1. RuCu$_{3}$Si$_{3}$ (ruthenium copper silicide) (space group P2$_{1}$/m, No. 11): r2SCAN meta-GGA volume of the conventional unit cell 171.4 Å³, number of formula units Z 2